Computed values

- tetragonal Sr$_2$IrPd$_3$Ga$_4$ (P$\bar{4}$m2), 193Ir Mössbauer spectroscopy: r²SCAN δ$_{IS}$ (Ir, rel. to Ir metal) 0.10 mm/s
- orthorhombic SrIrO$_4$ (Cmc2$_1$), 193Ir Mössbauer spectroscopy: r²SCAN δ$_{IS}$ (Ir, rel. to Ir metal) 0.59 mm/s
- SrIrPtAl5 (Imm2), 193Ir Mössbauer spectrum: r²SCAN δ$_{IS}$ (Ir, rel. to Ir metal) 1.20 mm/s
- tetragonal Mg$_3$VIr$_4$ (P4/mmm), 193Ir Mössbauer spectroscopy: r²SCAN δ$_{IS}$ (Ir, rel. to Ir metal) 0.25 mm/s
- MgIr2B2 (Fddd), 193Ir Mössbauer spectrum: r²SCAN δ$_{IS}$ (Ir, rel. to Ir metal) 1.00 mm/s
- cubic HfTaMoIr (F$\bar{4}$3m), 193Ir Mössbauer spectroscopy: r²SCAN δ$_{IS}$ (Ir, rel. to Ir metal) 1.21 mm/s, iridium quadrupole splitting Δ 0.00 mm/s
- tetragonal Hf$_4$NiIr (I422), 193Ir Mössbauer spectroscopy: r²SCAN δ$_{IS}$ (Ir, rel. to Ir metal) 2.67 mm/s
- YScIrPd (F-43m), 193Ir Mössbauer spectrum: r²SCAN δ$_{IS}$ (Ir, rel. to Ir metal) 2.01 mm/s, iridium quadrupole splitting Δ 0.00 mm/s
- cubic MnIrZn$_2$ (Fm$\bar{3}$m), 193Ir Mössbauer spectroscopy: r²SCAN δ$_{IS}$ (Ir, rel. to Ir metal) -0.19 mm/s